AlSe (aluminum monoselenide) in P63/mmc, holes
functional: r2SCAN+SOC
S (900 K, doping 1e+18 cm⁻³): 630 μV/K
S (900 K, doping 1e+19 cm⁻³): 433 μV/K
S (900 K, doping 1e+20 cm⁻³): 236 μV/K

Ti2RuSi2 in P4/mbm, (100) surface, 12.3 Å film
functional: HSE
calculated band-gap energy: 0.00 eV

VAl8 in I4/mmm
functional: r²SCAN
density of states at the Fermi level: 0.49 per eV per atom

NbTa5Mo6 in Immm
functional: GGA-PBEsol
density of states N(E) averaged over approximately EF ± 0.4 eV: 0.714 states/eV per atom

Cr3N in P6322
functional: GGA-PBEsol
density of states N(E) averaged over approximately EF ± 0.4 eV: 1.000 states/eV per atom

TiSnS2Se2 in Imm2, on the lattice of ZrSnS2Se2
functional: HSE
calculated Eg^dir: 0.663 eV

NaTl2MnCl6 in I4/m
functional: r2SCAN+U+rVV10
Curie point Tc: 18 K
mean-field estimate of the ordering temperature: 23 K
Weiss temperature θW: 23 K
total magnon bandwidth W_mag: 4.5 meV
magnon stiffness: 25 meV Å²
exchange constant A: 0.16 pJ/m

MgHf4O9 in C2/m
functional: r²SCAN
net spin moment: 0.00 μB per atom

Zr2TiAu in P42/mmc
functional: r²SCAN
absolute local spin moment on Ti including SOC: 0.62 Bohr magnetons

AgTl2TaO4 in Cm, on the lattice of KTl2TaO4
functional: r²SCAN
calculated band-gap energy: 2.97 eV

ScNbF7 in I4/mmm
functional: r2SCAN+rVV10
mean atomic volume: 12.9 Å^3/atom

WO2I2 (tungsten dioxydiiodide) in P4/mmm
functional: r2SCAN+rVV10
bulk resistivity times mean free path along the axis where the product is largest: 359 ×10⁻¹⁶ Ω m²